Computed values

monoclinic C10H13Cl3N4Ni (Cc) by r2SCAN+rVV10 => computed band gap 1.58 eV